Simulation summary

r2SCAN meta-GGA predicts that tetragonal Zr₅Mg₄ in I4/mmm, tetragonal has a net magnetic moment μ of 0.0 μ_B/atom.

r²SCAN+U predicts that elpasolite CeNaCs₂Cl₆ has a net magnetic moment μ of 0.1 μ_B/atom.

HSE06 with spin–orbit coupling predicts that hole transport in cubic BiNa₃O₃ in I-43m, cubic (remark: The holes are so heavy that they may hop rather than move in bands, which the calculation assumes) has a maximum power factor divided by relaxation time at 300 K of 12 ×10¹⁰ W/(m K² s), a maximum power factor divided by relaxation time at 600 K of 11 ×10¹⁰ W/(m K² s) and a maximum power factor divided by relaxation time at 900 K of 8.8 ×10¹⁰ W/(m K² s).

r2SCAN meta-GGA gives tetragonal Al₂InSc₅ in I4/mcm, tetragonal a (ρλ)_max (worst transport axis) of 36.0 ×10⁻¹⁶ Ω m² and a current spin polarization of 16 %.